Simulation summary

Task: estimate the r2SCAN meta-GGA result for NbV2WMo5 in No. 36.
Answer: formation energy per atom -0.08 eV per atom

Q: What does r2SCAN meta-GGA give for NbCr4Al in F-43m?
A: The modulus of elasticity in shear is 99.6 GPa, the Young's modulus (Y) is 260 GPa, the Poisson's coefficient ν is 0.31, the crystallographic density Dx is 6.91 g cm⁻³, the bulk modulus B is 223 GPa and the A^U is 0.07.

Task: estimate the r2SCAN+rVV10+SOC result for a substitutional Lu impurity at the La site (Lu_{La}) in La2Fe2Al2C in No. 12 (1 in 8).
Answer: density of states within about 0.4 eV of the Fermi energy 0.687 states/eV per atom

Q: What does r2SCAN+rVV10 give for Fr3P2Cl9 in P-3m1?
A: The me* is 0.66 m₀.

Q: What does B3LYP give for trippkeite CuAs2O4?
A: The formation energy per atom is -1.14 eV per atom.

Q: What does r2SCAN meta-GGA give for ZnBeSe2(0 1 0) surface in No. 26 (terminated by ZnSe over Be, from the bulk band edges)?
A: The surface EA is 2.86 eV.

Q: What does r2SCAN+U, by a search for non-collinear orders give for Ca3Mo2O7 in Cc?
A: The total magnetic moment allowing for noncollinear order is 0.00 μB per formula unit.

Q: What does r2SCAN with HSE06 band edges give for a missing Ba atom (V_{Ba}) in Ba3Sc4O9 in No. 166 (site 6c at 0 0 0.42)?
A: The zero-phonon line for electron capture in charge state -1 is 4.26 eV, the reorganization energy for electron capture by the q = -1 defect is 0.78 eV, the average phonon energy for electron capture in charge state -1 is 52 meV, the lower-bound estimate of the Huang–Rhys parameter S for electron trapping in charge state -1 is 14.8, the classical energy barrier to non-radiative electron capture by the defect in charge state -1 is 3.92 eV and the peak photon energy emitted if electron capture by the -1 charge state is radiative is 3.49 eV.

Task: estimate the r2SCAN meta-GGA result for Sc3Se in Pnma.
Answer: net magnetization 0.00 μ_B/atom

Task: estimate the HSE06 + SOC result for electrons as charge carriers in fresnoite (Ba2TiSi2O8).
Answer: highest power factor normalised by the relaxation time at 300 K 8.1 ×10¹⁰ W/(m K² s), highest power factor normalised by the relaxation time at 600 K 8.5 ×10¹⁰ W/(m K² s) and highest power factor normalised by the relaxation time at 900 K 6.9 ×10¹⁰ W/(m K² s)

Q: What does r2SCAN+rVV10 give for melt-quenched amorphous 92SiO2–8MgO (mol%) (remark: a learned potential made the glass; the cells have voids)?
A: The dielectric constant (electronic part) is 2.22 and the static dielectric constant is 4.33.

Task: estimate the r2SCAN with HSE06 band edges result for a substitutional F impurity at the O site (F_{O}) in SrZr4(AsO4)6 in No. 148 (site 18f at 0.08 0.22 0.7, in the growth that favours it most).
Answer: defect formation enthalpy with the Fermi energy at midgap 0.76 eV

Q: What does DFT (PBEsol) give for Sr2Sb2Te(1 0 0) surface in No. 139 (4.3 Å film)?
A: The E_surf is 0.39 J/m².

Q: What does HSE06 hybrid DFT give for Ba2UNpO6 in No. 2?
A: The theoretical bandgap is 2.00 eV.

Task: estimate the r2SCAN+rVV10 result for Sr3Ag2As4 in C2/m.
Answer: theoretical bandgap 0.00 eV

Task: estimate the r2SCAN with HSE06 band edges result for Zr on Pr's site in Na5Pr4Si4O16F in I-4 (in the growth that favours it most) (remark: further charges may be stable).
Answer: defect formation energy ΔHD,q (q = +1, EF = EV) -3.40 eV, defect formation energy ΔHD,q (q = 0, EF = EV) 1.91 eV and defect formation energy ΔHD,q (q = -1, EF = EV) 8.55 eV

Q: What does r2SCAN+rVV10 give for Sb3As in Pmm2?
A: The As-site Vzz is 3.88 ×10²¹ V/m², the As-site field-gradient asymmetry parameter is 0.44, the absolute value of eQV_zz/h at the arsenic nucleus is 29.2 MHz and the highest As NQR frequency is 15.1 MHz.

Task: estimate the r2SCAN meta-GGA result for NiRh2Ir in C2/m.
Answer: theoretical band gap with SOC 0.00 eV

Q: What does r2SCAN+rVV10 give for La4PS3 in No. 221?
A: The partial DOS of La 5d states at EF per eV and La atom is 0.65, the partial DOS of La 4f states at EF per eV and La atom is 0.15, the partial DOS of P 3p states at EF per eV and P atom is 0.10 and the partial DOS of S 3p states at EF per eV and S atom is 0.054.

Task: estimate the r2SCAN+rVV10 result for Na2SrCdAs2 in No. 26.
Answer: NN Cd–As separation 2.72 Å, NN Na–As separation 2.89 Å and NN Sr–As separation 3.08 Å

Q: What does r2SCAN+rVV10 give for InS in No. 187?
A: The In 5s orbital occupancy per atom is 1.1, the mean energy of the filled indium 5s states measured from the valence band edge is -5.70 eV, the In 5p orbital occupancy per atom is 1.6, the S 3p orbital occupancy per atom is 4.6 and the mean energy of the filled sulfur 3p states measured from the valence band edge is -2.94 eV.

Q: What does r2SCAN meta-GGA give for ZrIn2 in No. 141?
A: The rms displacement of Zr along c at 298 K is 0.075 Å, the rms displacement of Zr perpendicular to c at 298 K is 0.078 Å, the rms displacement of In along c at 298 K is 0.087 Å and the rms displacement of In perpendicular to c at 298 K is 0.084 Å.

Task: estimate the r2SCAN meta-GGA result for Ca(HF2)2 in Fddd.
Answer: modulus of elasticity in shear 24.5 GPa, Young's modulus (Y) 64.9 GPa, Poisson's coefficient ν 0.32, crystallographic density Dx 2.66 g cm⁻³, bulk modulus B 56.5 GPa and A^U 1.3
When Ca(HF2)2 (phase not stated) is measured, the density is 2.613 g/cm³.

Task: estimate the r2SCAN+rVV10 result for C12H14BrNO2 in No. 4.
Answer: E_above_hull 269 meV/atom, E_coh 4.70 eV per atom and crystallographic density Dx 1.68 g cm⁻³

Task: estimate the r2SCAN meta-GGA result for La2Rh2Ga in No. 15.
Answer: Im ε_inter at ħω = 3 eV 17 and Im ε_inter at ħω = 5 eV 7.4

Task: estimate the r2SCAN with HSE06 band edges result for a missing O atom (V_{O}) in Ba2LaSbO6 in No. 148 (remark: further charges may be stable).
Answer: zero-phonon line for electron capture in charge state +1 2.98 eV, reorganization energy for electron capture by the q = +1 defect 1.27 eV, average phonon energy for electron capture in charge state +1 52 meV, lower-bound estimate of the Huang–Rhys parameter S for electron trapping in charge state +1 24.2, classical energy barrier to non-radiative electron capture by the defect in charge state +1 0.58 eV and peak photon energy emitted if electron capture by the +1 charge state is radiative 1.71 eV

Q: What does r2SCAN meta-GGA give for La2AgSn2 in No. 127?
A: The electronic density of states N(EF) with SO coupling is 0.60 per eV per atom.

Q: What does r2SCAN+rVV10 with HSE06 band edges give for Br on S's site in InSbS in C2/m (in the growth that favours it most) (remark: further charges may be stable)?
A: The defect formation enthalpy with the Fermi energy at midgap is 0.69 eV.

Q: What does r2SCAN meta-GGA give for Ag2PdCr2S6 in No. 12 (at 600 K)?
A: The frequency below which phonons contribute 50% of κL in 100 nm grains is 95 1/cm and the frequency below which phonons contribute 90% of κL in 100 nm grains is 174 1/cm.

Task: estimate the r2SCAN+rVV10 with HSE06 band edges result for the BaAgP(0001)/AgScSe2(0001) interface.
Answer: VBM of the film relative to the substrate 0.97 eV and CBM of the film relative to the substrate 0.35 eV

Task: estimate the r2SCAN+rVV10 with HSE06 band edges result for the Na2S5(110)/InGaAs2(112) [zincblende (110)] interface.
Answer: VBM of the film relative to the substrate -1.37 eV and CBM of the film relative to the substrate 0.85 eV

Q: What does r2SCAN meta-GGA give for Ag3SbS4 in No. 31?
A: The elastic modulus c44 is 10.1 GPa, the elastic modulus c55 is 10.8 GPa and the elastic modulus c66 is 9.9 GPa.